Simulation summary

## Mg2GeS4 in Pnma
DFT-r2SCAN results
K/G: 1.81
longitudinal speed of sound: 5.92 km/s
transverse speed of sound: 3.34 km/s
average sound velocity: 3.72 km/s
T_Debye: 404 K
lower limit of lattice thermal conductivity: 0.93 W/mK

## zeta-MnZn13
DFT-r2SCAN results
remark: metallic, and in good metals electrons carry most of the heat
K/G: 2.54
longitudinal speed of sound: 4.15 km/s
transverse speed of sound: 2.11 km/s
average sound velocity: 2.36 km/s
T_Debye: 289 K
lower limit of lattice thermal conductivity: 0.79 W/mK

## YScPd4Zn2 in R-3m, no. 166
DFT-r2SCAN results
remark: metallic, and in good metals electrons carry most of the heat
K/G: 4.71
longitudinal speed of sound: 3.98 km/s
transverse speed of sound: 1.62 km/s
average sound velocity: 1.83 km/s
T_Debye: 212 K
lower limit of lattice thermal conductivity: 0.61 W/mK

## Ba2Pd2In in C2/c, no. 15
DFT-r2SCAN results
remark: metallic, and in good metals electrons carry most of the heat
K/G: 2.68
longitudinal speed of sound: 3.13 km/s
transverse speed of sound: 1.56 km/s
average sound velocity: 1.75 km/s
T_Debye: 171 K
lower limit of lattice thermal conductivity: 0.37 W/mK